First-principles data

1. In4Ba6NOClF24 in Pm: DFT-r2SCAN unit cell volume (37 atoms) 556.9 Å³